First-principles data

EAM (force field) run on hexagonal Mg2Ni [P6222] (remark: doubtful: it relaxed to a cell whose proportions differ from the given one's by over 8%) finished: cell volume V = 345.6 Å³, number of atoms in the cell = 18
HSE06+D3 run on BI3 [P63/mmc] finished: conventional cell volume = 375.3 Å³, number of formula units Z = 2, volume per atom = 46.91 Å³
Stillinger-Weber (force field) run on Hg2Zn2S3Se [P3m1] finished: volume of the conventional unit cell = 186.0 Å³, number of formula units Z = 1
r2SCAN+rVV10 run on Y5Al3Se12 [Ia-3d] finished: cell volume V = 4154 Å³, number of formula units Z = 8
MEAM (force field) run on Mn2FeCo2Ni7 [Pm] finished: unit cell volume (12 atoms) = 135.2 Å³, volume per atom = 11.27 Å³
PBE run on cubic LaH2 finished: cell volume = 181.4 Å³, number of atoms in the cell = 12
r2SCAN run on VCr2AlB4 [Pmmm] finished: conventional cell volume = 69.67 Å³, number of formula units Z = 1
r2SCAN+rVV10 run on Sc2RhIn [P4/mmm] finished: cell volume V = 77.36 Å³, number of atoms in the cell = 4
r2SCAN run on CsCo(CO3)2 [R-3] finished: volume of the unit cell (hexagonal axes, Z = 3) = 388.8 Å³
r2SCAN+rVV10 run on CsGaCl4 [Pnma] finished: unit cell volume = 752.9 Å³, number of atoms in the cell = 24
r2SCAN run on YAgS2 [Pmm2] finished: cell volume V = 84.38 Å³, number of atoms in the cell = 4
r2SCAN+rVV10 run on ilmenite-type NaMgCl3 finished: conventional cell volume (hexagonal axes) = 669.0 Å³, number of formula units Z = 6
r2SCAN+rVV10 run on Fr2Cu2VTe4 [C222] finished: unit-cell volume (18 atoms) = 586.3 Å³
rev-vdW-DF2 run on Zr4I8BrCl3 [Cm] finished: volume of the conventional unit cell = 1125 Å³, number of formula units Z = 2
OFR2 run on FeGa3 [P42/mnm] finished: cell volume = 246.7 Å³, number of formula units Z = 4
MACE-MPA-0 (machine-learned potential) run on VNbC2 [P-6m2] finished: unit cell volume (4 atoms) = 48.62 Å³, volume per atom = 12.15 Å³